compound & space group & theory & n_avg (long-wavelength limit, mean over directions) \\
\hline
CsBiSTe & R3m & PBEsol & 3.145 \\